TbFe6Ga6 [Immm, orthorhombic] by DFT-r2SCAN -> μ_Tb (excl. 4f moments) -0.15 μ_B
Cr3FeB2 [Fmm2, orthorhombic] by DFT-r2SCAN (remark: metallic, and in good metals electrons carry most of the heat) -> B/G 1.31, longitudinal acoustic velocity 8.45 km s⁻¹, transverse sound velocity 5.20 km s⁻¹, average sound velocity 5.73 km s⁻¹, Debye temperature 815 K, minimum phonon thermal conductivity 2.4 W/(m·K)
ZnScGaO4 [R3m, rhombohedral] by DFT-r2SCAN -> d_h 0.3 pC/N, minimum principal piezoelectric strain coefficient for a field along the polar axis -1.24 pC/N, largest shear component of the piezoelectric tensor d_ij 5.1 pC/N, max. thickness-shear k² 1.6 %
RbSmS2(10-11)/PrSF(001) interface by r²SCAN+rVV10 -> ideal work of separation (W_sep) 0.42 J/m^2, shortest interatomic distance across the interface 2.90 Å, interfacial dipole shift -1.75 eV